DFT results

Q: What does r2SCAN+rVV10 give for the pyrochlore La2Zr2O7(110)/hexagonal Ti(0001) interface (remark: this method missed its lab check)?
A: The bulk static εzz of the film material (z along the film normal) is 28.1 and the bulk ε∞ of the film material along the surface normal is 4.48.

Task: estimate the r2SCAN+rVV10 result for the rhombohedral YOF(0001)/fluorite-type NiSi2(111) interface (remark: this method missed its lab check).
Answer: bulk static εzz of the film material (z along the film normal) 11.3 and bulk ε∞ of the film material along the surface normal 3.11

Task: estimate the r2SCAN+rVV10 result for the tetragonal ZrO2(101)/1L MoS2 interface (remark: this method missed its lab check).
Answer: bulk static εzz of the film material (z along the film normal) 49.9 and bulk ε∞ of the film material along the surface normal 5.11